- ScO2 (C2/m), (010) surface, 8.4 Å film: r2SCAN surface IP 4.76 eV
- RhPtBi4 (P21/c): r2SCAN+rVV10 optical dielectric constant (real part, 633 nm) -2.4, ε″(633 nm) 36
- AgGaSO (C2): evGW@r2SCAN (remark: doubtful: a label or description may not fit the structure that was computed) strong-absorption edge at α = 10 × 10⁴ cm⁻¹ 3.754 eV, optical reflectance for 589 nm light 16.80 %, refractive index n (λ = 589 nm) 2.389, 589 nm extinction coefficient 0.004, refractive index n (λ = 193 nm) 2.424, 193 nm extinction coefficient 1.090
- W2Ru (P-3m1): r2SCAN bulk elastic modulus 309 GPa
- Lu2Zr2S7 (Fd-3m): CAM-B3LYP calculated band-gap energy 4.04 eV
- GaMo3O6 (P1): r2SCAN ΔHf -1.69 eV atom⁻¹
- Ca5PtAg2 (Pbam): r2SCAN plasma frequency 3.15 eV, RMS Fermi velocity 4.53 ×10⁵ m/s, product of electrical resistivity ρ and carrier mean free path λ 23.8 ×10⁻¹⁶ Ω m², min. plasma freq. 2.75 eV, ωp,max 3.36 eV, resistivity–mean free path product along the best axis 21.2 ×10⁻¹⁶ Ω m²
- WPtGe (Pnma): PBEsol elastic-constant Debye temperature TD 273.3 K
- Na5LiCl6 (C2/m): r2SCAN 3p-projected electron count per Cl site in the occupied bands 5.8, Cl 3p-band center vs. VBM (occupied states) -0.86 eV
- PtSn6Sb (C2/m): r2SCAN average Bader charge of Pt -1.22 e, average Bader charge of Sn 0.27 e, average Bader charge of Sb -0.40 e
- Mg(VO)2(PO4)2 (C2/m), evaluated at temperature T = 300 K: r2SCAN+U median mean free path of heat-carrying phonons 33 nm, median phonon group velocity (heat-carrying modes) 3.6 km s⁻¹, median relaxation time of heat-carrying phonons 7.3 ps
- La2Co2AlC (Immm): r2SCAN (remark: The state that began with all its spins parallel has lost its moments, and lies 13 meV per spin above this order in r2SCAN, which is far less than parallel spins do in the model. So its spins don't follow the model, and none of these values can be relied on) average spin moment per Co atom including induced moments 0.46 μ_B